Calculated properties

Q: What does SOGGA give for Na2SrS2 [P-3m1]?
A: The electron effective mass is 0.27 m_e.

Q: What does r2SCAN+U give for MnVO4 [Cm]?
A: The electron effective mass is 7.60 m_e.

Task: estimate the MS2 result for gittinsite (CaZrSi2O7) (remark: doubtful).
Answer: electron effective mass 2.37 m_e

Q: What does r2SCAN+rVV10 give for MgCdSn2As4 [#82]?
A: The electron effective mass is 0.06 m_e.